DFT results

Formula & Space group & Method & Mean Bader effective charge Q$_{B}$ of Ni [e] & Mean Bader effective charge Q$_{B}$ of Cu [e] & Mean Bader effective charge Q$_{B}$ of Al [e] \\
\hline
Ni$_{6}$Cu$_{5}$Al & Immm, #71 & r2SCAN & -0.29 & -0.05 & 2.01 \\